DFT results

We ran r²SCAN+SOC on tetragonal HgCuAgSiS4 (No. 82) and found that its volume of the unit cell (16 atoms) is 330.1 Å³. We ran MACE-MPA-0 (machine-learned potential) on rhombohedral In3TlSc4Se8 (No. 166) and found that its volume of the unit cell (hexagonal axes, Z = 3) is 1253 Å³. We ran PET-OMAD-S (machine-learned potential) on monoclinic Cd3ZnS3Se (No. 8) and found that its volume of the unit cell is 385.2 Å³, its number of formula units Z is 2 and its volume per atom is 24.07 Å³. We ran GGA-PBE on wurtzite CdSe and found that its volume of the unit cell (4 atoms) is 119.0 Å³ and its volume per atom is 29.76 Å³. We ran PET-OMAD-S (machine-learned potential) on Mg2LuB6 (Cmmm) and found that its volume of the unit cell (Z = 2) is 179.2 Å³. We ran PET-OMat-S (machine-learned potential) on rhombohedral Sb (R-3m) and found that its volume of the unit cell (hexagonal axes) is 192.2 Å³ and its number of atoms in the cell is 6. When hexagonal Rh5W (No. 189) is calculated with GGA-PBEsol, the volume of the unit cell (6 atoms) is 82.60 Å³. We ran SevenNet-l3i5 (machine-learned potential) on trigonal AlGaNAs (No. 156) and found that its volume of the unit cell (Z = 1) is 68.30 Å³. We ran SevenNet-l3i5 (machine-learned potential) on tetragonal CuPt4Cr3 (No. 123) (remark: not the ground state) and found that its volume of the unit cell (8 atoms) is 110.6 Å³ and its volume per atom is 13.83 Å³. When tetragonal CuRh2Fe (No. 123) is calculated with r²SCAN, the volume of the unit cell (4 atoms) is 52.16 Å³ and the volume per atom is 13.04 Å³. We ran HSE06 on tetragonal BeCdS2 (No. 122) and found that its volume of the unit cell (16 atoms) is 303.7 Å³. We ran r²SCAN on monoclinic AlSrSiN3 (No. 9) and found that its volume of the unit cell (24 atoms) is 292.8 Å³ and its volume per atom is 12.20 Å³. We ran GGA-PBE on orthorhombic Mn2Zr2HfGe6 (No. 59) and found that its volume of the unit cell is 374.4 Å³ and its number of formula units Z is 2. We ran r²SCAN on Ga2Al2PAs3 (Amm2) and found that its volume of the unit cell is 355.2 Å³, its number of formula units Z is 2 and its volume per atom is 22.20 Å³. We ran HSE06 on monoclinic ZnMn3S2Te2 (No. 6) and found that its volume of the unit cell is 209.4 Å³ and its number of atoms in the cell is 8. We ran SevenNet-l3i5 (machine-learned potential) on zinc-blende ZnSe (No. 216) and found that its volume of the unit cell (8 atoms) is 189.1 Å³ and its volume per atom is 23.64 Å³. When tetragonal NaTa11B4Bi2 (No. 119) is calculated with r²SCAN, the volume of the unit cell (Z = 2) is 594.0 Å³. We ran GGA-PBEsol on tetragonal NbGaSr2O6 (No. 87) and found that its volume of the unit cell is 243.6 Å³ and its number of atoms in the cell is 20. When hexagonal AlAuZr (No. 187) is calculated with GAM, the volume of the unit cell is 55.85 Å³, the number of atoms in the cell is 3 and the volume per atom is 18.62 Å³. We ran GGA-PBE on hexagonal InNaGeS4 (No. 173) and found that its volume of the unit cell (14 atoms) is 427.1 Å³. When orthorhombic TiZrLu2O7 (No. 74) is calculated with revTPSS, the volume of the unit cell (44 atoms) is 518.3 Å³ and the volume per atom is 11.78 Å³. We ran r²SCAN+rVV10 on rhombohedral Ti2PSe2 (No. 166) and found that its volume of the unit cell (hexagonal axes, Z = 3) is 287.2 Å³ and its volume per atom is 19.15 Å³. When tetragonal NiCrBaAs2 (No. 119) is calculated with r²SCAN, the volume of the unit cell is 210.9 Å³ and the number of formula units Z is 2. We ran GGA-PBEsol on orthorhombic Sn2AgCo (No. 31) and found that its volume of the unit cell (8 atoms) is 147.2 Å³. We ran LDA on tetragonal Ir2CeGe2 (No. 129) and found that its volume of the unit cell is 174.2 Å³, its number of atoms in the cell is 10 and its volume per atom is 17.42 Å³. We ran r²SCAN on Cu2CdGeSTe3 (Cm) and found that its volume of the unit cell is 419.3 Å³ and its number of formula units Z is 2. When orthorhombic Pb3Ge5 (No. 38) is calculated with GGA-PBEsol, the volume of the unit cell (Z = 2) is 468.4 Å³. When tetragonal Ni2LaSi2 (No. 139) is calculated with PET-OMAD-S (machine-learned potential), the volume of the unit cell is 158.4 Å³ and the number of formula units Z is 2. When tetragonal AuFe4Ti5 (No. 123) is calculated with HSEsol, the volume of the unit cell is 131.0 Å³, the number of formula units Z is 1 and the volume per atom is 13.10 Å³. We ran r²SCAN+rVV10 on monoclinic Np2TlRb3S6 (No. 12) and found that its volume of the unit cell is 695.8 Å³ and its number of formula units Z is 2. When gamma-MoC is calculated with LDA, the volume of the unit cell (2 atoms) is 20.05 Å³ and the volume per atom is 10.03 Å³. We ran MS1 on CaMg3Nb2N6 (P1) and found that its volume of the unit cell (Z = 1) is 158.2 Å³.